Within r2SCAN+U, SrCuMgP₂O₈ (P-1, #2) is found to have an average partial charge on strontium by Bader partitioning of 1.71 e, an average partial charge on copper by Bader partitioning of 1.29 e, an average partial charge on magnesium by Bader partitioning of 1.78 e, an average partial charge on phosphorus by Bader partitioning of 3.87 e and an average partial charge on oxygen by Bader partitioning of -1.56 e.

Cu₃PbRb₄F₁₂ (Im-3m, #229) was studied in r2SCAN+U, where its average partial charge on rubidium by Bader partitioning equals 0.90 e, its average partial charge on lead by Bader partitioning equals 1.62 e, its average partial charge on copper by Bader partitioning equals 1.44 e and its average partial charge on fluorine by Bader partitioning equals -0.80 e.

C₁₄H₂₆Cl₄Hg₂N₂O₄P₂S₂ (P-1, #2) was studied in r2SCAN+rVV10, where its average partial charge on sulfur by Bader partitioning equals -0.78 e and its average partial charge on chlorine by Bader partitioning equals -0.58 e.

Within r2SCAN+rVV10, C₆H₁₄I₄N₂O₂Zn (P-1, #2) is found to have an average partial charge on nitrogen by Bader partitioning of -1.18 e, an average partial charge on hydrogen by Bader partitioning of 0.41 e, an average partial charge on zinc by Bader partitioning of 0.80 e, an average partial charge on carbon by Bader partitioning of 0.09 e, an average partial charge on oxygen by Bader partitioning of -1.23 e and an average partial charge on iodine by Bader partitioning of -0.57 e.

Within r2SCAN, Pt₂Mg₂Sc (Pmmn, #59) is found to have an average partial charge on scandium by Bader partitioning of 1.65 e, an average partial charge on magnesium by Bader partitioning of 1.53 e and an average partial charge on platinum by Bader partitioning of -2.36 e.

Au₆MgSc₅ (Immm, #71) was studied in r2SCAN, where its average partial charge on scandium by Bader partitioning equals 1.66 e, its average partial charge on magnesium by Bader partitioning equals 1.57 e and its average partial charge on gold by Bader partitioning equals -1.65 e.

Na2Hg(CO3)2 (R-3) was studied in r2SCAN, where its average partial charge on sodium by Bader partitioning equals 0.89 e, its average partial charge on mercury by Bader partitioning equals 1.22 e, its average partial charge on carbon by Bader partitioning equals 2.35 e and its average partial charge on oxygen by Bader partitioning equals -1.28 e.

Within r2SCAN, CeRa₂O₄ (Pbam, #55) is found to have an average partial charge on radium by Bader partitioning of 1.57 e, an average partial charge on cerium by Bader partitioning of 2.29 e and an average partial charge on oxygen by Bader partitioning of -1.36 e.

Zn₄NbZr₃ (P4/mmm, #123) was studied in r2SCAN, where its average partial charge on zirconium by Bader partitioning equals 1.14 e, its average partial charge on niobium by Bader partitioning equals 0.52 e and its average partial charge on zinc by Bader partitioning equals -0.98 e.

Within r2SCAN+rVV10, GeSb₄S₇ (P2₁/m, #11) is found to have an average partial charge on germanium by Bader partitioning of 0.91 e, an average partial charge on antimony by Bader partitioning of 1.26 e and an average partial charge on sulfur by Bader partitioning of -0.85 e.

C₁₀H₇Br₂NO₂ (P-1, #2) was studied in r2SCAN+rVV10, where its average partial charge on carbon by Bader partitioning equals 0.29 e, its average partial charge on hydrogen by Bader partitioning equals 0.14 e, its average partial charge on oxygen by Bader partitioning equals -1.21 e, its average partial charge on nitrogen by Bader partitioning equals -1.35 e and its average partial charge on bromine by Bader partitioning equals -0.07 e.

Ir₂MnHf₃ (P4/mmm, #123) was studied in r2SCAN, where its average partial charge on hafnium by Bader partitioning equals 1.57 e, its average partial charge on manganese by Bader partitioning equals -1.04 e and its average partial charge on iridium by Bader partitioning equals -1.83 e.

C₇H₁₂AlBCl₆N₂ (P2₁, #4) was studied in r2SCAN+rVV10, where its average partial charge on nitrogen by Bader partitioning equals -1.31 e, its average partial charge on hydrogen by Bader partitioning equals 0.07 e, its average partial charge on aluminum by Bader partitioning equals 2.46 e, its average partial charge on boron by Bader partitioning equals 2.11 e, its average partial charge on carbon by Bader partitioning equals 0.27 e and its average partial charge on chlorine by Bader partitioning equals -0.79 e.

Within r2SCAN, Au₅Sc (P-62m, #189) is found to have an average partial charge on scandium by Bader partitioning of 1.72 e and an average partial charge on gold by Bader partitioning of -0.34 e.

BaIrSi (P4/nmm) was studied in r2SCAN+rVV10, where its average partial charge on barium by Bader partitioning equals 0.99 e, its average partial charge on iridium by Bader partitioning equals -1.53 e and its average partial charge on silicon by Bader partitioning equals 0.54 e.

Within r2SCAN+U, CuFeAlO4 (C2221) is found to have an average partial charge on copper by Bader partitioning of 1.23 e, an average partial charge on iron by Bader partitioning of 1.94 e, an average partial charge on aluminum by Bader partitioning of 2.56 e and an average partial charge on oxygen by Bader partitioning of -1.43 e.